Computed values

r2SCAN+rVV10 gives Sn3SbAs (P6_3/mmc, no. 194) a mass density of 6.45 g/cm³, an energy above the lowest-energy combination of other phases of 271 meV per atom, a cohesive energy (E_coh) of 3.03 eV per atom and an electronic DOS g(E_F) of 0.35 per eV per atom. r2SCAN predicts that GeZr6C6Sn (R3m, no. 160) has a mass density of 5.452 g/cm³, an avg. NN distance r_NN of 2.208 angstrom, a unit cell dimension a of 3.558 angstrom, a unit cell dimension c of 67.58 angstrom and an average distance from the Zr site to its first coordination shell of 2.186 angstrom. r2SCAN predicts that Zn3GeO5 (Pmn2_1, no. 31) has a mass density of 5.05 g/cm³, an energy above the lowest-energy combination of other phases of 31 meV per atom and a cohesive energy (E_coh) of 4.20 eV per atom. r2SCAN predicts that AlW5 (C2/m) has a mass density of 16.67 g/cm³, an avg. NN distance r_NN of 2.701 angstrom, a unit cell dimension a of 9.899 angstrom, a unit-cell parameter b of 3.161 angstrom, a unit cell dimension c of 6.367 angstrom and an angle between the a and c axes of the conventional cell of 108.9 deg. r2SCAN gives Cu3Au-type Pt3Sn (biaxial ε_∥ = +2%, (001) plane) a mass density of 17.67 g/cm³, an avg. NN distance r_NN of 2.840 angstrom, a smallest first-neighbour distance of platinum of 2.840 angstrom, a largest Pt–ligand distance in the first coordination shell of 2.903 angstrom and a lattice strain Δd/d_0 of the (001) planes of -2.505 %. r2SCAN gives Sr3V2MoGe3 (Pmma, no. 51) a mass density of 5.30 g/cm³, an energy above the lowest-energy combination of other phases of 83 meV per atom, a cohesive energy (E_coh) of 4.01 eV per atom and an electronic DOS g(E_F) of 0.49 per eV per atom. r2SCAN+D3(BJ) predicts that γ-InSe (R3m) has a mass density of 5.444 g/cm³, an avg. NN distance r_NN of 2.643 angstrom, a unit cell dimension a of 4.023 angstrom, a unit cell dimension c of 25.31 angstrom and a minimum distance from In to any other atom of 2.643 angstrom. Experiment gives InSe (R3m) a density of 5.59 g/cm³ (rhombohedral) and a = 4.02, c = 25.05 Å (rhombohedral). r2SCAN predicts that La10Ru7Rh3Si10 (P-4m2, no. 115) has a mass density of 6.91 g/cm³, an energy above the lowest-energy combination of other phases of 4 meV per atom, a cohesive energy (E_coh) of 5.78 eV per atom and an electronic DOS g(E_F) of 0.54 per eV per atom. r2SCAN+U predicts that Ca5VO6 (C2/m, no. 12) has a mass density of 3.68 g/cm³ and an energy above the lowest-energy combination of other phases of 28 meV per atom. r2SCAN+rVV10 gives amorphous Hf0.51Mg0.26Lu0.23O1.625 (remark: a learned potential made the glass) a ρ of 8.269 g/cm³, a tensile modulus of 139.276 GPa, a ⟨CN_cation⟩ of 5.903, an average bond length d_avg of 2.119 angstrom and a formation energy E_f of -3.572 eV per atom. r2SCAN+rVV10 gives Ti2Au5As2 (I4/mmm, no. 139) a mass density of 12.54 g/cm³, an energy above the lowest-energy combination of other phases of 224 meV per atom, a cohesive energy (E_coh) of 4.15 eV per atom and an electronic DOS g(E_F) of 0.42 per eV per atom. r2SCAN+rVV10 gives amorphous Hf0.45Si0.32Al0.23O1.885 (remark: a learned potential made the glass) a ρ of 5.701 g/cm³, a tensile modulus of 108.291 GPa, a ⟨CN_cation⟩ of 5.130, an average bond length d_avg of 1.922 angstrom and a formation energy E_f of -3.327 eV per atom.